First-principles data

Hf2Ti5 [R-3m] by r2SCAN => heat of formation 0.0 eV atom⁻¹
Ca2AgAl2 [C2/m] by r2SCAN => heat of formation -0.3 eV atom⁻¹
ZrPtZn [P-62m] by PET-OMAD-S (machine-learned potential) => heat of formation -0.8 eV atom⁻¹
HfTa2N [Immm] by rev-vdW-DF2 => heat of formation -0.7 eV atom⁻¹
ZrNiCu2 [Pm] by r2SCAN => heat of formation -0.2 eV atom⁻¹
SrCa2Sn4 [Immm] by PBEsol => heat of formation -0.6 eV atom⁻¹
Sc5Mg [Cm] by r2SCAN => heat of formation 0.0 eV atom⁻¹
Ag2TiO3 [P63/mcm] by r2SCAN+U => heat of formation -1.7 eV atom⁻¹